Computed values

[r2SCAN+Gutzwiller] thorium technetium silicide ThTc2Si2 (I4/mmm, tetragonal): mass enhancement by the Gutzwiller approximation = 1.04, root-mean-square local moment along one axis by the Gutzwiller approximation, on the most magnetic site = 1.60 μB